Fe(OH)₂F [#1] was studied in DFT (r2SCAN), where its magnetic moment per formula unit equals 0.00 μB.
SnGeO₄ [#65] was studied in rev-vdW-DF2, where its magnetic moment per formula unit equals 0.00 μB.
MgIn2SnN4 [I-4] was studied in DFT (r2SCAN), where its magnetic moment per formula unit equals 0.00 μB.
CoCuPt8 [Cmmm] was studied in DFT (PBEsol) (remark: another spin order may be lower), where its magnetic moment per formula unit equals 2.86 μB.
T′-phase neodymium cuprate was studied in PBE+D3 (remark: 4f moments left out), where its magnetic moment per formula unit equals 0.00 μB.
Within HSEsol, Cs₂P₂S₆ [#71] is found to have a magnetic moment per formula unit of 0.00 μB.
MnAu₇ [#139] was studied in DFT (r2SCAN) (remark: the magnetic order is undecided), where its magnetic moment per formula unit equals 4.51 μB.
Within r²SCAN+rVV10, CsCrH2F2 [R3m] (remark: the magnetic order is undecided) is found to have a magnetic moment per formula unit of 1.00 μB.
Co₂IrBi [#11] was studied in r²SCAN+rVV10 (remark: the magnetic order is undecided), where its magnetic moment per formula unit equals 4.31 μB.
Cu₅InSe₄ [#81] was studied in r²SCAN+rVV10, where its magnetic moment per formula unit equals 0.00 μB.
Within PBE+U, Ba3CaV2O9 [P63/mmc] is found to have a magnetic moment per formula unit of 0.00 μB.
Li₃CrF₆ [#146] was studied in hybrid DFT (HSE06), where its magnetic moment per formula unit equals 3.0 μB.
Sr2Ni [C2/m] was studied in DFT (r2SCAN) (remark: the magnetic order is undecided), where its magnetic moment per formula unit equals 0.25 μB.
Within DFT (r2SCAN), KHf₂₀Ta₆C₂₄Se₄ [#6] is found to have a magnetic moment per formula unit of 0.00 μB.
Within DFT (r2SCAN), Cr₃MnPt₁₂ [#123] is found to have a magnetic moment per formula unit of 0.00 μB.
Within hybrid DFT (HSE06), MnFePt₄Ga₂ [#123] is found to have a magnetic moment per formula unit of 8.02 μB.
NpCuNO [#129] was studied in DFT (LDA) (remark: another spin order may be lower), where its magnetic moment per formula unit equals 2.99 μB.
RuCuCo [#25] was studied in DFT (PBEsol) (remark: another spin order may be lower), where its magnetic moment per formula unit equals 1.48 μB.
Within LDA+U, BaCuCrF₆ [#5] (remark: another spin order may be lower) is found to have a magnetic moment per formula unit of 3.00 μB.
MnAl [P4/mmm] was studied in HISS (remark: other calculations of this phase find no net moment), where its magnetic moment per formula unit equals 3.47 μB.
Pb4FeTaO8 [Cmmm] was studied in DFT (PBEsol) (remark: doubtful; another spin order may be lower), where its magnetic moment per formula unit equals 1.80 μB.
Within DFT (PBEsol), Mn₂Ru₄Al₃In₃ [#139] (remark: doubtful: two programs disagree under PBEsol; another spin order may be lower) is found to have a magnetic moment per formula unit of 6.37 μB.
Within DFT (r2SCAN), Zn₃SeS₂ [#9] is found to have a magnetic moment per formula unit of 0.00 μB.
Within DFT (r2SCAN), Sr₄Sb₂O [#107] is found to have a magnetic moment per formula unit of 0.00 μB.
AlTa₄S₈ [#194] was studied in DFT (r2SCAN), where its magnetic moment per formula unit equals 0.00 μB.
Co₃Cu₂ [#166] was studied in optB88-vdW (remark: another spin order may be lower), where its magnetic moment per formula unit equals 4.62 μB.
Within r²SCAN+D4, ScAl₂C₂ [#164] is found to have a magnetic moment per formula unit of 0.00 μB.
Within DFT (LDA), Ca₃Cr₂O₇ [#139] (remark: not the ground state) is found to have a magnetic moment per formula unit of 3.31 μB.
Within optB88-vdW, VSeTe [#160] is found to have a magnetic moment per formula unit of 0.85 μB.
Within DFT (r2SCAN), Pt₃Si₅P [#44] is found to have a magnetic moment per formula unit of 0.00 μB.
WFeIr₆ [#123] was studied in vdW-DF-cx, where its magnetic moment per formula unit equals 0.00 μB.
Within DFT (r2SCAN), Nb₂WC₃ [#189] (remark: the magnetic order is undecided) is found to have a magnetic moment per formula unit of 0.60 μB.